Simulation summary

Zr3TiC2Sn2 (P3m1) was studied in WC, where its cell volume V equals 136.0 Å³ and its number of formula units Z equals 1.